Computed values

Gd$_2$V$_2$O$_7$ (P$\bar{1}$)
functional: r2SCAN+U
cell volume V (22 atoms): 285.8 Å³
volume per atom: 12.99 Å³

La4PtAu3Ge8 (Cm)
functional: DFT (r2SCAN)
volume of the conventional unit cell: 701.2 Å³
number of formula units Z: 2
volume per atom: 21.91 Å³

C$_6$H$_{12}$O$_{12}$·2H$_2$O (P$\bar{1}$)
functional: r2SCAN+rVV10
unit cell volume (36 atoms): 257.4 Å³

In$_3$AlN$_4$ (P$\bar{4}$3m)
functional: DFT (PBEsol)
volume of the unit cell: 112.6 Å³
number of formula units Z: 1

MgAl$_2$SiP$_4$ (I$\bar{4}$2m)
functional: DFT (r2SCAN)
unit cell volume (16 atoms): 331.2 Å³

ScGeH (Cmcm)
functional: DFT (r2SCAN)
unit-cell volume: 158.2 Å³
number of formula units Z: 4

CaRh$_2$IrGa$_4$ (R$\bar{3}$m)
functional: DFT (r2SCAN)
cell volume V (hexagonal axes, 24 atoms): 405.8 Å³
volume per atom: 16.91 Å³

Sc$_7$Ti$_4$N$_{12}$ (P$\bar{1}$)
functional: DFT (PBEsol)
unit-cell volume (23 atoms): 248.9 Å³